Computed values

r2SCAN meta-GGA gives K<sub>2</sub>Mg<sub>3</sub>SiP<sub>4</sub> in C222 a bulk modulus B of 28 GPa.
r2SCAN meta-GGA predicts that beta-yttrium disilicate has a bulk modulus B of 148 GPa. Measurements on Y2Si2O7 (γ, P21/c) find a bulk modulus of 112 GPa (ceramic).
r2SCAN meta-GGA predicts that WReC<sub>2</sub> in R-3m has a bulk modulus B of 333 GPa.
r2SCAN meta-GGA gives U<sub>2</sub>AsN<sub>2</sub> in P-3m1 a bulk modulus B of 132 GPa.
r2SCAN meta-GGA predicts that CaZn in Pnma has a bulk modulus B of 34 GPa.
r2SCAN meta-GGA gives Fe<sub>4</sub>RhSi in P4/mmm a bulk modulus B of 202 GPa.
r2SCAN+rVV10 gives Cu<sub>2</sub>CdSnSe<sub>3</sub>S in Cm a bulk modulus B of 66 GPa.
r2SCAN meta-GGA gives CuScSeS in P3m1 a bulk modulus B of 84 GPa.